Computed values

Within TM, orthorhombic TiMoCN (Pmm2) is found to have a unit cell volume of 40.65 Å³ and a number of atoms in the cell of 4.
Within LDA, tetragonal NiAuSn (I4/mmm) is found to have a unit cell volume of 199.7 Å³ and a number of formula units Z of 4.
orthorhombic Ti3MoSi8 (Amm2) was studied in BLYP, where its volume of the conventional unit cell equals 368.3 Å³ and its number of atoms in the cell equals 24.
Within r2SCAN+U, tetragonal Li3NiO2F2 (I4/mmm) is found to have a volume of the unit cell (16 atoms) of 130.7 Å³.
orthorhombic CsNd2CuS4 (Cmcm) was studied in HSE06, where its volume of the conventional unit cell (Z = 4) equals 840.0 Å³.
Ga3PNSb (P3m1) was studied in PBEsol+D3(BJ), where its volume of the unit cell (Z = 1) equals 115.8 Å³.
YHfAg (P21/m) was studied in HSEsol, where its volume of the conventional unit cell (Z = 2) equals 137.5 Å³.
Within PBEsol, cubic RhCoZnSn (F-43m) is found to have a unit cell volume of 223.1 Å³ and a number of formula units Z of 4.